BaCa2Al2Ge2 [No. 71] was studied in r2SCAN, where its barium 5d density of states at the Fermi energy per eV per barium atom equals 0.57, its calcium 3d density of states at the Fermi energy per eV per calcium atom equals 0.23, its aluminum 3p density of states at the Fermi energy per eV per aluminum atom equals 0.24, its germanium 4s density of states at the Fermi energy per eV per germanium atom equals 0.002 and its germanium 4p density of states at the Fermi energy per eV per germanium atom equals 0.17.

Within r2SCAN, NbRu3 [No. 139] is found to have a plasma frequency ωp of 7.12 eV, a root-mean-square Fermi velocity of 5.59 ×10⁵ m/s, a figure of merit ρ0λ of 5.73 ×10⁻¹⁶ Ω m², a minimum plasma frequency of 7.03 eV, a highest plasma frequency ωp in any direction of 7.28 eV and a product of bulk resistivity and mean free path (ρ0λ) along the optimal axis of 5.53 ×10⁻¹⁶ Ω m².